Simulation summary

Within hybrid DFT (HSE06), Ge–As–S glass (28 at.% Ge, 21 at.% As and 51 at.% S) (remark: a learned potential made the glass) is found to have a calculated band gap excluding tail states of 2.356 eV.